First-principles data

quartz (SiO2) [P3221, No. 154], fluorine atom occupying an oxygen lattice site neighboring a zirconium atom occupying a silicon lattice site / HSE06 hybrid DFT / binding energy Eb (p-type limit, EF = Ev, positive = bound) 1.06 eV / binding energy Eb (EF = Ev + Eg/2, positive = bound) 1.06 eV / binding energy Eb (n-type limit, EF = Ec, positive = bound) 0.64 eV
β-Ga2O3 [C2/m, No. 12], calcium atom occupying a gallium lattice site neighboring a gallium monovacancy / r2SCAN meta-GGA (remark: Ca_Ga–v_Ga(-3) may not be converged; Ca_Ga–v_Ga can rearrange into a lower defect; the host may rearrange around v_Ga(-2); v_Ga can rearrange into a lower defect) / binding energy Eb (Ca_Ga^{-1} + v_Ga^{-2} → (Ca_Ga-v_Ga)^{-3}, positive = bound) -0.13 eV
monoclinic ZrO2 [P21/c], Sc on Zr's site next to Sc on Zr's site / HSE06 hybrid DFT (remark: the host may rearrange around Sc_Zr(+1)) / binding energy Eb (Fermi level at the host's own trapped hole's level, positive = bound) 0.89 eV
corundum (Al2O3), silicon atom occupying an aluminum lattice site neighboring an aluminum monovacancy / HSE06 hybrid DFT (remark: Si_Al–v_Al(+3) can rearrange into a lower defect; the host may rearrange around Si_Al–v_Al(+3); Si_Al–v_Al can rearrange into a lower defect; v_Al(+2) can rearrange into a lower defect; the host may rearrange around v_Al(+2); v_Al can rearrange into a lower defect) / binding energy Eb (Si_Al^{+1} + v_Al^{+2} → (Si_Al-v_Al)^{+3}, positive = bound) -0.41 eV
ordered Hf0.5Zr0.5O2 [Pc, No. 7], gallium atom occupying a hafnium lattice site neighboring interstitial hydrogen, an ordered alloy / PBE0 / binding energy Eb (Ga_Hf^{0} + H_i^{+1} → (Ga_Hf-H_i)^{+1}, positive = bound) 0.28 eV / binding energy Eb (Ga_Hf^{-1} + H_i^{+1} → (Ga_Hf-H_i)^{0}, positive = bound) 0.59 eV / binding energy Eb (Ga_Hf^{-1} + H_i^{-1} → (Ga_Hf-H_i)^{-2}, positive = bound) -0.01 eV
4H-SiC [P63mc], P on C's site next to vanadium (V, which isn't a vacancy) on Si's site / r2SCAN meta-GGA / binding energy Eb (P_C^{+1} + V_Si^{+1} → (P_C-V_Si)^{+2}, positive = bound) 0.27 eV / binding energy Eb (P_C^{+1} + V_Si^{0} → (P_C-V_Si)^{+1}, positive = bound) 0.73 eV / binding energy Eb (P_C^{+1} + V_Si^{-1} → (P_C-V_Si)^{0}, positive = bound) 1.23 eV
baddeleyite-type HfO2, indium atom occupying a hafnium lattice site neighboring a scandium atom occupying a hafnium lattice site / HSE06 hybrid DFT / binding energy Eb (In_Hf^{0} + Sc_Hf^{0} → (In_Hf-Sc_Hf)^{0}, positive = bound) 0.20 eV / binding energy Eb (In_Hf^{0} + Sc_Hf^{-1} → (In_Hf-Sc_Hf)^{-1}, positive = bound) 0.17 eV / binding energy Eb (In_Hf^{-1} + Sc_Hf^{-1} → (In_Hf-Sc_Hf)^{-2}, positive = bound) -0.17 eV
wurtzite GaN [P63mc], Be on Ga's site next to Si on Ga's site / HSE06 hybrid DFT / binding energy Eb (Be_Ga^{-1} + Si_Ga^{+1} → (Be_Ga-Si_Ga)^{0}, positive = bound) 0.48 eV
InGaZnO4 [P2/m, No. 10], tin atom occupying a gallium lattice site neighboring an oxygen monovacancy, an ordered alloy / HSE06 hybrid DFT / binding energy Eb (p-type limit, EF = Ev, positive = bound) -1.62 eV / binding energy Eb (EF = Ev + Eg/2, positive = bound) -0.85 eV / binding energy Eb (n-type limit, EF = Ec, positive = bound) 1.22 eV / binding energy Eb (neutral pair from neutral constituents, positive = bound) 1.22 eV
wurtzite AlN [P63mc], C on N's site next to a vacancy of Al / PBE0 (remark: C_N–v_Al(+5) can rearrange into a lower defect; C_N–v_Al(+5) may not be converged; C_N–v_Al can rearrange into a lower defect; C_N(+4) may not be converged; v_Al can rearrange into a lower defect) / binding energy Eb (C_N^{+4} + v_Al^{+1} → (C_N-v_Al)^{+5}, positive = bound) 6.81 eV